Computed values

CuNbO3 (P21/c), C on O's site, site 4e at 0.05 0.06 0.81 | r2SCAN with HSE06 band edges | number of unpaired electrons in the +2 charge state 0.00 | number of unpaired electrons in the 0 charge state 0.00 | number of unpaired electrons in the -1 charge state 1 | number of unpaired electrons in the -2 charge state 0.00
CuAu-ordered InAlAs2 (P-4m2), In vacancy | r2SCAN+rVV10 with HSE06 band edges | number of unpaired electrons in the -1 charge state 2 | number of unpaired electrons in the -2 charge state 1 | number of unpaired electrons in the -3 charge state 0.00
monoclinic B3O9RbZn4 (P2/c, No. 13), vacant B site, Wyckoff position 2f (0.5, 0.65, 0.25) | r2SCAN with HSE06 band edges (remark: further charges may be stable) | number of unpaired electrons in the +2 charge state 1 | number of unpaired electrons in the +1 charge state 0.00 | number of unpaired electrons in the 0 charge state 1 | number of unpaired electrons in the -1 charge state 0.00 | number of unpaired electrons in the -2 charge state 1 | number of unpaired electrons in the -3 charge state 0.00
orthorhombic Hg3Rb2S4 (Ibam, No. 72), antisite S on the Hg sublattice, on the 8g position, fractional coordinates 0, 0.34, 0.25 | r2SCAN+rVV10 with HSE06 band edges (remark: further charges may be stable; From another starting structure this defect rearranged the whole cell, so a lower form exists, its energies are upper limits, and its levels may be wrong) | number of unpaired electrons in the +2 charge state 0.00 | number of unpaired electrons in the +1 charge state 1 | number of unpaired electrons in the 0 charge state 0.00
C15H18N2O2S (P-1), C vacancy, site 2i at 0.37 0.86 0.6 | r2SCAN+rVV10 with HSE06 band edges | number of unpaired electrons in the +1 charge state 1 | number of unpaired electrons in the 0 charge state 0.00
Ca3N2 (R-3c), N vacancy | r2SCAN with HSE06 band edges (remark: further charges may be stable) | number of unpaired electrons in the +2 charge state 1 | number of unpaired electrons in the +1 charge state 0.00
CaCu2S2 (P-3m1), S vacancy | r2SCAN with HSE06 band edges | number of unpaired electrons in the +2 charge state 0.00 | number of unpaired electrons in the 0 charge state 0.00 | number of unpaired electrons in the -1 charge state 1 | number of unpaired electrons in the -2 charge state 0.00
alpha-HfMo2O8, Nb dopant on a Mo site | r2SCAN+rVV10 with HSE06 band edges | number of unpaired electrons in the +3 charge state 0.00 | number of unpaired electrons in the +2 charge state 1 | number of unpaired electrons in the +1 charge state 0.00 | number of unpaired electrons in the -1 charge state 0.00
monoclinic CuNdS2 (P2_1/c, No. 14), vacant S site, 4e site (0.41, 0.12, 0.72) | r2SCAN with HSE06 band edges | number of unpaired electrons in the +2 charge state 0.00 | number of unpaired electrons in the 0 charge state 0.00 | number of unpaired electrons in the -1 charge state 1 | number of unpaired electrons in the -2 charge state 0.00
tetragonal ordered InAs0.5P0.5 (I-42d, No. 122), antisite As on the In sublattice | r2SCAN+rVV10 with HSE06 band edges | number of unpaired electrons in the +2 charge state 0.00 | number of unpaired electrons in the +1 charge state 1 | number of unpaired electrons in the 0 charge state 0.00
Pb5ZrTi4O15 (Cmm2), Bi on Pb's site, site 4e at 0 0.2 -0.01 | r2SCAN with HSE06 band edges (remark: further charges may be stable) | number of unpaired electrons in the +1 charge state 0.00 | number of unpaired electrons in the 0 charge state 1
HgRh2Se4 (Fd-3m), Hg on Rh's site | r2SCAN with HSE06 band edges (remark: further charges may be stable) | number of unpaired electrons in the +1 charge state 2 | number of unpaired electrons in the -1 charge state 0.00
monoclinic BaN6 (P2_1/m, No. 11), C dopant on a N site, 2e site (0.35, 0.25, 0.89) | r2SCAN with HSE06 band edges | number of unpaired electrons in the 0 charge state 1 | number of unpaired electrons in the -1 charge state 0.00
orthorhombic BCuSe2 (Pna2_1, No. 33), antisite Se on the B sublattice | r2SCAN with HSE06 band edges | number of unpaired electrons in the +1 charge state 0.00 | number of unpaired electrons in the 0 charge state 1 | number of unpaired electrons in the -1 charge state 0.00 | number of unpaired electrons in the -2 charge state 1 | number of unpaired electrons in the -3 charge state 0.00
cerussite (CO3Pb) (Pnma, No. 62), Cu interstitial | r2SCAN with HSE06 band edges | number of unpaired electrons in the +3 charge state 0.00 | number of unpaired electrons in the +2 charge state 1 | number of unpaired electrons in the +1 charge state 0.00 | number of unpaired electrons in the -1 charge state 0.00
tetragonal O25Ta9V (I-4, No. 82), vacant Ta site, on the 8g position, fractional coordinates 0.12, 0.68, 1.0 | r2SCAN with HSE06 band edges (remark: further charges may be stable) | number of unpaired electrons in the +2 charge state 1 | number of unpaired electrons in the -1 charge state 2 | number of unpaired electrons in the -5 charge state 0.00
Ca2NF (Fd-3m), O on F's site | r2SCAN with HSE06 band edges (remark: further charges may be stable) | number of unpaired electrons in the 0 charge state 1 | number of unpaired electrons in the -1 charge state 0.00
YInO3 (P63cm), In on Y's site, site 4b at 1/3 2/3 0.04 | r2SCAN with HSE06 band edges | number of unpaired electrons in the +2 charge state 0.00 | number of unpaired electrons in the +1 charge state 1 | number of unpaired electrons in the 0 charge state 0.00
tetragonal Au2O4Sr (I4_1/a, No. 88), vacant Au site | r2SCAN with HSE06 band edges | number of unpaired electrons in the +1 charge state 0.00 | number of unpaired electrons in the 0 charge state 1 | number of unpaired electrons in the -1 charge state 2 | number of unpaired electrons in the -2 charge state 1 | number of unpaired electrons in the -3 charge state 0.00
Ga8SbAs7 (F-43m), As on Ga's site, site 16e at 0.13 0.13 0.13 | r2SCAN with HSE06 band edges (remark: further charges may be stable) | number of unpaired electrons in the +2 charge state 0.00 | number of unpaired electrons in the +1 charge state 1 | number of unpaired electrons in the 0 charge state 0.00
scheelite-type BaMoO4 (I41/a), Mo vacancy | r2SCAN with HSE06 band edges | number of unpaired electrons in the +2 charge state 2 | number of unpaired electrons in the +1 charge state 1 | number of unpaired electrons in the 0 charge state 2 | number of unpaired electrons in the -1 charge state 1 | number of unpaired electrons in the -2 charge state 0.00 | number of unpaired electrons in the -3 charge state 1
Ba2BN2F (Pnma), N on B's site | r2SCAN with HSE06 band edges (remark: further charges may be stable) | number of unpaired electrons in the +2 charge state 0.00 | number of unpaired electrons in the 0 charge state 0.00 | number of unpaired electrons in the -1 charge state 1 | number of unpaired electrons in the -2 charge state 0.00
monoclinic Al2La4O9 (P2_1/c, No. 14), antisite La on the Al sublattice, 4e site (0.15, 0.19, 0.62) | r2SCAN with HSE06 band edges | number of unpaired electrons in the +2 charge state 0.00 | number of unpaired electrons in the +1 charge state 1 | number of unpaired electrons in the 0 charge state 0.00 | number of unpaired electrons in the -1 charge state 1 | number of unpaired electrons in the -2 charge state 2
monoclinic Bi3LaTe6 (P2_1/m, No. 11), antisite Te on the Bi sublattice, 2e site (0.96, 0.25, 0.7) | r2SCAN+rVV10 with HSE06 band edges | number of unpaired electrons in the +1 charge state 0.00 | number of unpaired electrons in the 0 charge state 1 | number of unpaired electrons in the -1 charge state 0.00
CaGa2Se4 (Fddd), N on Se's site, site 32h at 0.0 0.09 0.25 | r2SCAN with HSE06 band edges (remark: further charges may be stable) | number of unpaired electrons in the 0 charge state 1 | number of unpaired electrons in the -1 charge state 0.00
rhombohedral Ca2LaNbO6 (R3, No. 146), Zr dopant on a La site | r2SCAN with HSE06 band edges (remark: further charges may be stable) | number of unpaired electrons in the +1 charge state 0.00 | number of unpaired electrons in the 0 charge state 1
hexagonal Bi2Ge3O9 (P6_3/m, No. 176), Al dopant on a Ge site | r2SCAN with HSE06 band edges (remark: further charges may be stable) | number of unpaired electrons in the 0 charge state 1 | number of unpaired electrons in the -1 charge state 0.00
RuPS (P21/c), O on S's site | r2SCAN with HSE06 band edges (remark: further charges may be stable) | number of unpaired electrons in the 0 charge state 0.00 | number of unpaired electrons in the -1 charge state 1 | number of unpaired electrons in the -2 charge state 0.00
tetragonal ordered BeTe0.5Se0.5 (I-42d, No. 122), vacant Te site | r2SCAN with HSE06 band edges | number of unpaired electrons in the +2 charge state 0.00 | number of unpaired electrons in the +1 charge state 1 | number of unpaired electrons in the 0 charge state 0.00 | number of unpaired electrons in the -2 charge state 0.00
monoclinic GeO6Se2 (P2_1/c, No. 14), interstitial O | r2SCAN with HSE06 band edges (remark: further charges may be stable) | number of unpaired electrons in the +1 charge state 1 | number of unpaired electrons in the 0 charge state 0.00 | number of unpaired electrons in the -2 charge state 0.00
triclinic Hf3O12Y4 (P-1, No. 2), Cl dopant on an O site, 2i site at (0.48, 0.12, 0.41) | r2SCAN with HSE06 band edges | number of unpaired electrons in the +1 charge state 0.00 | number of unpaired electrons in the 0 charge state 1 | number of unpaired electrons in the -1 charge state 0.00
Mg4CdS5 (I-4m2), Li on Mg's site, site 4e at 0 0 0.4 | r2SCAN with HSE06 band edges | number of unpaired electrons in the +1 charge state 0.00 | number of unpaired electrons in the 0 charge state 1 | number of unpaired electrons in the -1 charge state 0.00